According to DFT (LDA), ScGaAu$_{2}$O$_{6}$ in P2/m (remark: doubtful) has an electron band mass of 3.23 m0.

According to r²SCAN with HSE06 band edges, $\mathrm{V_{Cd}}$ in HgCd$_{2}$O$_{3}$ in R$\bar{3}$m (remark: further charges may be stable) has a zero-phonon line (ZPL) for electron capture at q = +2 of 0.72 eV, a Franck-Condon shift d$_{FC}$ for capture of an electron by a center of charge +2 of 0.80 eV, a mean energy of the phonons coupled to electron capture by a center of charge +2 of 42 meV, a lower bound on the HR factor for electron capture at charge +2 of 19.0 and a classical electron capture barrier ΔE$_{b}$ (initial charge +2) of 0.00 eV.

At the DFT-r2SCAN level, Na$_{2}$ErWO$_{4}$(PO$_{4}$) in Ibca shows an electron band mass of 3.90 m0.

At the DFT-r2SCAN level, Y$_{4}$MgS$_{5}$ in I4/m shows a ⟨V$_{Bader}$⟩(Y) of 15.3 Å3, a ⟨V$_{Bader}$⟩(Mg) of 5.8 Å3 and a ⟨V$_{Bader}$⟩(S) of 27.6 Å3.

According to DFT-r2SCAN, Zr3TiFe8 in R3m has a mean net atomic charge of Zr from Bader analysis of 1.34 e, a mean net atomic charge of Ti from Bader analysis of 1.20 e and a mean net atomic charge of Fe from Bader analysis of -0.65 e.

At the DFT-HSE06 level, Y$_{6}$In$_{3}$PN$_{2}$ in C2/m shows a formation enthalpy of -1.13 eV per atom.

At the DFT-r2SCAN level, Ag$_{4}$AuF$_{5}$ in Immm shows a cell volume per atom of 15.6 Å³ per atom.

At the WC level, Na$_{2}$AgBi$_{3}$ZrS$_{8}$ in C2/m (remark: doubtful: it includes the strain energy of another functional's geometry) shows a formation enthalpy of -0.86 eV per atom.